2H-NbS2 / r2SCAN+rVV10 / interlayer sliding barrier 2.29 meV/Å² / sliding energy barrier (higher value if there are two interlayer gaps) 2.29 meV/Å²
Y2CI2 in No. 164 / r2SCAN+rVV10 / interlayer sliding barrier 1.04 meV/Å² / sliding energy barrier (higher value if there are two interlayer gaps) 1.04 meV/Å²
NdTeSe2 in No. 63 / optB86b-vdW / interlayer sliding barrier 3.16 meV/Å² / sliding energy barrier (higher value if there are two interlayer gaps) 3.16 meV/Å²
1T-PdTe2 / r2SCAN+rVV10 / interlayer sliding barrier 14.56 meV/Å² / sliding energy barrier (higher value if there are two interlayer gaps) 14.56 meV/Å²